Ba2PtSi (space group P21/m) by r2SCAN meta-GGA => mean Bader basin volume (Ba) 30.4 Å³, mean Bader basin volume (Pt) 35.5 Å³, mean Bader basin volume (Si) 28.8 Å³
PdCuZn2 (space group P4/mmm) by HSE06 hybrid DFT (remark: without LO-TO splitting) => highest zone-center phonon frequency 208 cm⁻¹
Zr5Mn4Cu (space group P4/mmm) by r2SCAN meta-GGA => states at the Fermi level per eV per atom of its element (Zr 4d) 0.84, states at the Fermi level per eV per atom of its element (Mn 3d) 0.44, states at the Fermi level per eV per atom of its element (Cu 3d) 0.11
RhSbS3 (space group Pnma) by r2SCAN meta-GGA => mean electron effective mass 0.75 electron masses
Cs4SiGeS6 (space group Cm) by r2SCAN meta-GGA => lowest optical phonon at the zone centre (negative if imaginary) 28.19 cm⁻¹
Sr3Al2N4 (space group Pnna) by r2SCAN meta-GGA => shear modulus 49 GPa, Young's modulus 126 GPa
Ca7Ge3N2 (space group I4/mmm), (210) surface by r2SCAN meta-GGA => surface energy 0.6 J/m²
HgThMoSe6 (space group P1) by r²SCAN+rVV10 => calculated least direct gap 1.42 eV
RbSr(CO3)F (space group P-6m2), p-type carriers by r²SCAN + SOC => Seebeck coefficient at 900 K (doping 1e+18 per cm³) 754 μV/K, Seebeck coefficient at 900 K (doping 1e+19 per cm³) 556 μV/K, Seebeck coefficient at 900 K (doping 1e+20 per cm³) 358 μV/K, Seebeck coefficient at 900 K (doping 1e+21 per cm³) 160 μV/K
Hf2V3Ir (space group R-3m) by r2SCAN meta-GGA => bulk modulus 198 GPa
Al4CO4 (space group Cmc21), +1% uniaxial strain along [100], other dimensions held by HSE06 hybrid DFT => calculated smallest direct gap 5.245 eV, median energy of the optical transitions 10.81 eV, energy relative to the unstrained cell 1.055 meV/atom, uniaxial stress, positive in tension 2.974 GPa
BiPtO4 (space group P2/c) by r²SCAN+rVV10 => volume 13 Å³ per atom